Calculated properties

With r²SCAN+rVV10, we obtain for monoclinic PaScCl6 [C2/m, No. 12] a hole density of states mass of 4.0 m_e, an effective density of valence states at 300 K of 2e+20 per cm³ and a distance to the next valence band of its spin of 0.49 eV.
With r²SCAN+rVV10, we obtain for triclinic Si2Te2I [P-1, No. 2] a hole density of states mass of 0.75 m_e, an effective density of valence states at 300 K of 1.6e+19 per cm³ and a distance to the next valence band of 0.68 eV.
With r²SCAN+rVV10, we obtain for orthorhombic Y(HSeO3)(SeO3)·2H2O [P2_12_12_1, No. 19] a hole density of states mass of 7.2 m_e, an effective density of valence states at 300 K of 4.8e+20 per cm³ and a distance to the next valence band of 0.00 eV.
Calculations on monoclinic NaSeO2 [P2/c, No. 13] with r²SCAN+rVV10 yield a hole density of states mass of 3.4 m_e, an effective density of valence states at 300 K of 1.5e+20 per cm³ and a distance to the next valence band of 0.00 eV.
Calculations on monoclinic AlGaS3 [P2_1/m, No. 11] with r²SCAN+rVV10 yield a hole density of states mass of 2.7 m_e, an effective density of valence states at 300 K of 1.1e+20 per cm³ and a distance to the next valence band of 0.65 eV.
With r²SCAN+U+rVV10, we obtain for monoclinic PtFeCl6 [C2/c, No. 15] a hole density of states mass of 25 m_e, an effective density of valence states at 300 K of 3.1e+21 per cm³ and a distance to the next valence band of its spin of 0.47 eV.
With r²SCAN+rVV10, we obtain for monoclinic C2H6CsF2Ga [C2/c, No. 15] a hole density of states mass of 8.7 m_e, an effective density of valence states at 300 K of 6.4e+20 per cm³ and a distance to the next valence band of 0.00 eV.
With r²SCAN+rVV10, we obtain for monoclinic C6H12MnN8O2 [C2/c, No. 15] a hole density of states mass of 7.6 m_e, an effective density of valence states at 300 K of 5.3e+20 per cm³ and a distance to the next valence band of its spin of 0.10 eV.
Calculations on orthorhombic PtSO4 [Ibam, No. 72] with r²SCAN+rVV10 yield a hole density of states mass of 4.2 m_e, an effective density of valence states at 300 K of 2.2e+20 per cm³ and a distance to the next valence band of 0.08 eV.